First-principles data

We ran r2SCAN+SOC on RbPt2S3 [R-3m] (remark: The undoped crystal's own electrons and holes change the coefficient by 10 μV/K or more up to 10¹⁸ per cm³ at 900 K, and the second set's often at heavier doping and lower temperature too. Those values hang on the gap, and on giving electrons and holes the same relaxation time. r2SCAN usually makes a gap too narrow. HSE06 gives these bands a gap of 2.07 eV) and found that its undoped conductivity over relaxation time (900 K) is 0.0055 ×10¹⁸ per Ω m s.
We ran hybrid DFT (HSE06) on Rb2MoF4Br2 [I4/mmm] (remark: without LO-TO splitting) and found that its top optical phonon is 597 cm⁻¹.
When V-phase Sc2AlSi2 is calculated with DFT (r2SCAN), the density is 3.32 g/cm³, the energy above competing phases is -25 meV/atom, the cohesive energy is 4.94 eV/atom and the states at Fermi level is 0.31 per eV per atom.
When C5NCl5 [Pc] is calculated with r2SCAN+rVV10, the electrons per atom (filled shells, C 2p) is 2.3, the band centre from the valence band top (filled shells, C 2p) is -5.51 eV, the electrons per atom (filled shells, N 2p) is 3.5, the band centre from the valence band top (filled shells, N 2p) is -3.88 eV, the electrons per atom (filled shells, Cl 3p) is 5.0 and the band centre from the valence band top (filled shells, Cl 3p) is -3.00 eV.